GaPoI (Pnnm); r2SCAN+rVV10; shortest Ga–I distance 2.57 Å; shortest Ga–Po distance 2.73 Å
cubic HfPtZn₂ (F4̄3m); DFT (r2SCAN); shortest Hf–Pt distance 2.74 Å; shortest Hf–Zn distance 2.74 Å; shortest Pt–Zn distance 2.74 Å
orthorhombic Y₂Ti₂O₇ (Cmc2₁); DFT (r2SCAN); shortest Ti–O distance 1.74 Å; shortest Y–O distance 2.25 Å
Na2BeSnCl6 (R3); r2SCAN+rVV10; shortest Be–Cl distance 1.93 Å; shortest Sn–Cl distance 2.54 Å; shortest Na–Cl distance 2.75 Å
monoclinic CsRbAuP (P2₁/m); r2SCAN+rVV10; shortest Au–P distance 2.40 Å; shortest Rb–P distance 3.47 Å; shortest Cs–Rb distance 3.60 Å
Cu(BF4)2 (C2/m); r2SCAN+U+rVV10; shortest B–F distance 1.34 Å; shortest Cu–F distance 1.95 Å
tetragonal LaMgCdGe₂ (I4̄m2); DFT (r2SCAN); smallest germanium–germanium separation d_min 2.56 Å; shortest Cd–Ge distance 2.77 Å; shortest Mg–Ge distance 2.77 Å; shortest La–Ge distance 3.32 Å
orthorhombic WNiIr₂ (Pmmm); DFT (r2SCAN); smallest iridium–iridium separation d_min 2.60 Å; shortest Ni–Ir distance 2.64 Å; shortest W–Ir distance 2.70 Å
triclinic Ti₆V₂Mo (P1̄); DFT (r2SCAN); shortest Ti–Mo distance 2.54 Å; smallest vanadium–vanadium separation d_min 2.64 Å; shortest Ti–V distance 2.66 Å
orthorhombic Ra₄TeSe₃ (Pmmm); r2SCAN+rVV10; shortest Ra–Se distance 3.37 Å; shortest Ra–Te distance 3.46 Å
CuSnO(AsO4) (C2/c); DFT (r2SCAN); shortest As–O distance 1.69 Å; shortest Cu–O distance 1.91 Å; shortest Sn–O distance 2.00 Å
orthorhombic Sr₃Pd₂Ga₂ (Pbcm); DFT (r2SCAN); shortest Pd–Ga distance 2.64 Å; shortest Sr–Pd distance 3.10 Å; shortest Sr–Ga distance 3.13 Å
V3Mo2Cr2 (C2/m); DFT (r2SCAN); smallest chromium–chromium separation d_min 2.52 Å; smallest vanadium–vanadium separation d_min 2.55 Å; smallest molybdenum–molybdenum separation d_min 2.62 Å
cubic struvite analogue CsMgAsO₄·6H₂O; DFT (r2SCAN); shortest H–O distance 0.99 Å; shortest As–O distance 1.69 Å; shortest Mg–O distance 2.07 Å; shortest Cs–O distance 3.63 Å
tetragonal ZrTaAg (P4/nmm); DFT (r2SCAN); smallest silver–silver separation d_min 2.84 Å; smallest tantalum–tantalum separation d_min 2.84 Å; shortest Zr–Ag distance 2.94 Å
cubic In₃Ga₂Bi (Pn3̄m); DFT (r2SCAN); shortest Ga–Bi distance 2.98 Å; shortest In–Ga distance 2.98 Å
hexagonal YbAuSb (P6₃mc); DFT (r2SCAN); shortest Au–Sb distance 2.79 Å; shortest Yb–Au distance 3.05 Å
tetragonal Hf₃MnRu₂ (P4/mmm); DFT (r2SCAN); shortest Hf–Ru distance 2.79 Å; shortest Hf–Mn distance 2.81 Å
triclinic C₁₇H₁₂F₃NO₂ (P1̄); r2SCAN+rVV10; shortest C–H distance 1.08 Å; shortest C–N distance 1.16 Å; shortest C–O distance 1.21 Å; shortest C–F distance 1.34 Å; smallest carbon–carbon separation d_min 1.38 Å
double perovskite La₂MnCrO₆; r2SCAN+U; shortest Mn–O distance 1.89 Å; shortest Cr–O distance 1.98 Å; shortest La–O distance 2.43 Å
triclinic C₇H₆ClFN₂S (P1̄); r2SCAN+rVV10; shortest H–N distance 1.01 Å; shortest C–H distance 1.08 Å; shortest C–N distance 1.33 Å; shortest C–F distance 1.34 Å; smallest carbon–carbon separation d_min 1.38 Å; shortest C–S distance 1.70 Å
monoclinic Mo₂NiPd₈ (C2/m); DFT (r2SCAN); smallest molybdenum–molybdenum separation d_min 2.64 Å; shortest Mo–Pd distance 2.68 Å; smallest palladium–palladium separation d_min 2.70 Å; shortest Ni–Pd distance 2.71 Å
monoclinic Fe₃PdP₄ (Pm); DFT (r2SCAN); shortest Fe–P distance 2.14 Å; shortest Pd–P distance 2.31 Å
defect chalcopyrite MnGa₂S₄; DFT (r2SCAN); shortest Ga–S distance 2.28 Å; shortest Mn–S distance 2.42 Å
orthorhombic CsK₂AuO₂ (Pnma); DFT (r2SCAN); shortest Au–O distance 2.01 Å; shortest K–O distance 2.72 Å; shortest Cs–O distance 2.74 Å
NbFeP2 (Pnma); DFT (r2SCAN); shortest Fe–P distance 2.27 Å; shortest Nb–P distance 2.52 Å
Na2B29 (Imm2); DFT (r2SCAN); smallest boron–boron separation d_min 1.59 Å; shortest Na–B distance 2.49 Å
trigonal CeSiI (P3̄m1); r2SCAN+rVV10; smallest silicon–silicon separation d_min 2.40 Å; shortest Ce–Si distance 3.08 Å; shortest Ce–I distance 3.23 Å
monoclinic C₁₃H₁₂F₃NO₂ (P2₁); r2SCAN+rVV10; shortest C–H distance 1.08 Å; shortest C–O distance 1.21 Å; shortest C–N distance 1.28 Å; shortest C–F distance 1.35 Å; smallest carbon–carbon separation d_min 1.39 Å
monoclinic K₂HfZr₂S₆ (C2/m); DFT (r2SCAN); shortest Hf–S distance 2.56 Å; shortest Zr–S distance 2.60 Å; shortest K–S distance 3.13 Å
rhombohedral YbSnF₆ (R3̄); DFT (r2SCAN); shortest Sn–F distance 2.02 Å; shortest Yb–F distance 2.24 Å
tetragonal Ti₂Ag₃ (P4/nmm); DFT (r2SCAN); shortest Ti–Ag distance 2.79 Å